- Al3CaZn2 (space group P6/mmm, #191): r2SCAN meta-GGA resistivity times mean free path along worst axis 10.5 ×10⁻¹⁶ Ω m²
- CdHgS2 (space group Pmn21, #31), holes: HSE06 + SOC highest power factor over relaxation time (with a coefficient of at least 100 microvolt per K, 300 K) 8.9 ×10¹⁰ W/(m K² s)
- AlCr (space group P4/nmm, #129): r2SCAN meta-GGA interband ε2 (3 eV) 24, interband ε2 (5 eV) 10
- AgP3Se6 (space group C2, #5): r2SCAN + SOC (remark: The undoped crystal's own electrons and holes change the coefficient by 10 μV/K or more up to 10¹⁸ per cm³ at 900 K, and the second set's often at heavier doping and lower temperature too. Those values hang on the gap, and on giving electrons and holes the same relaxation time. r2SCAN usually makes a gap too narrow. HSE06 gives these bands a gap of 1.38 eV) undoped Seebeck coefficient (600 K) -14 μV/K, undoped Seebeck coefficient (900 K) -12 μV/K
- Sr3BiN (space group Pm-3m), O on N's site, in the growth that favours it most: r2SCAN+rVV10 with HSE06 band edges (remark: further charges may be stable; Its formation energy is below zero at every Fermi level, so either the crystal takes up this defect in bulk, or a competing phase that would limit it isn't listed) formation energy with Fermi level in mid gap -0.67 eV
- Cs2H6InNa (space group Fm-3m, #225): r2SCAN+D3(BJ) lowest optical phonon at the zone centre (negative if imaginary) 77.29 cm⁻¹, mean electronic relative permittivity 3.658, long-wavelength refractive index (mean over directions) 1.913, birefringence (extraordinary less ordinary index) 0.000
- CdSO4 (space group Cmcm): r2SCAN meta-GGA electron density of states mass 0.44 m_e, effective density of conduction states at 300 K 7.4e+18 per cm³, distance to the next conduction band 2.97 eV, hole mass 1.9 m_e, hole density of states mass 1.9 m_e, effective density of valence states at 300 K 6.4e+19 per cm³
- RbCa2GaO4 (space group Cmcm): HSE06 hybrid DFT theoretical band gap 4.51 eV